DFT results

PBE+D3(BJ) run on ordered In0.75Ga0.25Se (P3m1, No. 156) finished: cell volume = 225.6 Å³, number of atoms in the cell = 8
optB88-vdW run on Ba2SrLa3Ca6 (I4mm, No. 107) (remark: doubtful: it relaxed to a cell whose proportions differ from the given one's by over 8%) finished: cell volume = 991.2 Å³, number of atoms in the cell = 24, volume per atom = 41.30 Å³
r²SCAN+rVV10 run on CaYNi2 (R3m, No. 160) finished: cell volume (hexagonal axes, 12 atoms) = 283.3 Å³
TPSS run on Ba2ZrPbO6 (Fm-3m, No. 225) finished: cell volume = 618.8 Å³, number of atoms in the cell = 40, volume per atom = 15.47 Å³
r2SCAN run on Sr2ScGaO5 (Ima2, No. 46) finished: cell volume (36 atoms) = 510.1 Å³, volume per atom = 14.17 Å³
r2SCAN run on TlVO(SO4)2 (P212121, No. 19) finished: cell volume = 741.5 Å³, number of atoms in the cell = 52, volume per atom = 14.26 Å³
PBEsol run on CaPdF6 (Fm-3m) finished: cell volume = 564.0 Å³, number of formula units Z = 4, volume per atom = 17.62 Å³
PBE run on CuGaBTe4 (I-4, No. 82) finished: cell volume = 372.0 Å³, number of atoms in the cell = 14
LDA run on TaGaAl2 (I4/mmm, No. 139) finished: cell volume (8 atoms) = 120.6 Å³
optB86b-vdW run on Mo3TiC4 (Cmmm, No. 65) finished: cell volume = 163.4 Å³, number of atoms in the cell = 16
PBEsol run on GaInO3 (R32, No. 155) finished: cell volume (hexagonal axes) = 335.5 Å³, number of formula units Z = 6, volume per atom = 11.18 Å³
r2SCAN run on TmPt2 (Fd-3m, No. 227) finished: cell volume (24 atoms) = 436.3 Å³